| Compound | Space group | System | expt. | Functional | Result |
|---|---|---|---|---|---|
| rhombohedral ordered In0.75Al0.25N | R3m | - | - | LDA+SOC | volume 13.8 Å³/atom |
| monoclinic ordered In0.6Ga0.4P0.4As0.6 | Cm | - | - | r2SCAN | volume 25.1 Å³/atom |
| tetragonal ZnIn2Se4 (zinc indium selenide) | P-42m | - | - | r2SCAN+rVV10 | elastic stiffness constant C11 59.6 GPa; elastic stiffness constant C12 34.3 GPa; elastic stiffness constant C13 34.5 GPa; elastic stiffness constant C33 58.2 GPa; elastic stiffness constant C44 31.3 GPa; elastic stiffness constant C66 31.4 GPa |
| CoMnAsO6 | C2/c | - | - | r2SCAN+U | energy above the convex hull 52 meV/atom; density ρ 5.52 g/cm³ |
| tetragonal Cu2LaSi2 | I4/mmm | - | - | r2SCAN | TCR at room temperature 0.38 % per K; electrical resistivity at 77 K 1.8 μΩ·cm; lowest 8 nm nanowire resistivity among the three axes at room temperature 28 μΩ·cm; current-weighted electron mean free path at room temperature 13 nm; Drude relaxation time at room temperature 15 fs; electronic contribution to the thermal conductivity at room temperature (Wiedemann–Franz law) 57 W/(m K) |
| LaBiO2Te | I4mm | electrons | - | HSE06+SOC | S (900 K, doping 1e+18 cm⁻³) -501 μV/K; S (900 K, doping 1e+19 cm⁻³) -369 μV/K; S (900 K, doping 1e+20 cm⁻³) -210 μV/K; S (900 K, doping 1e+21 cm⁻³) -91 μV/K |
| rhombohedral AlRuBi2O6 | R-3 | under biaxial strain of +1.5% in the (0001) plane | - | PBEsol | average DOS within approximately ±0.2 eV of the Fermi level 0.447 states/eV per atom; spin polarization ratio near the Fermi energy -88.12 %; maximum local spin moment 0.726 μB; energy relative to the unstrained structure 5.960 meV/atom; mean in-plane stress σ∥ (positive = tensile) 5.727 GPa |
| orthorhombic ordered Hf1.5Ti0.5CN | Pmm2 | - | - | HSE06 | calculated bandgap energy 0.00 eV |
| orthorhombic PtHfSi | Pnma | - | - | HSE06+SOC | intrinsic carrier concentration ni at room temperature 8.6e+19 per cm³; intrinsic carrier concentration ni at T = 600 K 1.4e+20 per cm³; intrinsic carrier concentration ni at T = 900 K 2.2e+20 per cm³ |
| trigonal S (sulfur) | P3121 | - | S (Fddd): Young's modulus 19.5 GPa; S (orthorhombic, Fddd): shear modulus 5.3 GPa (single crystal, 298 K, isotropic average) | r2SCAN+D4 | shear modulus 8 GPa; Young modulus 21 GPa |
| rhombohedral In2Pd4MgSc | R-3m | - | - | r2SCAN | interband contribution to ε2 at 0.5 eV 106; interband contribution to ε2 at 0.75 eV 39; interband contribution to ε2 at 1 eV 22; interband contribution to ε2 at 1.25 eV 12; interband contribution to ε2 at 1.5 eV 9.3; interband contribution to ε2 at 2 eV 11 |
| monoclinic TaSc2MgN4 | P2/m | - | - | r2SCAN | width of the hyperbolic region 0.37 eV; avg. Im ε_inter for λ from 800 to 2500 nm 1.4 |
| rhombohedral AlZn4Mg2Ba | R-3m | - | - | r2SCAN | ε1 at 633 nm -9.7; imaginary dielectric function ε2(633 nm) 24 |
| tetragonal MnNdGe | P4/nmm | - | - | r2SCAN | average Bader volume per Nd atom 23.3 Å3; average Bader volume per Mn atom 14.8 Å3; average Bader volume per Ge atom 26.9 Å3 |
| orthorhombic HfZn3S5 | Pmma | - | - | r2SCAN+rVV10 | volume 20.0 Å³/atom |
| β-silver iodide(11-20) surface | P63mc | - | - | HSE06, as a correction to r2SCAN+rVV10 | surface ionisation energy (IE) of the most stable crystal face calculated with HSE06 6.36 eV; surface electron affinity (EA) from the HSE06 hybrid functional 3.83 eV |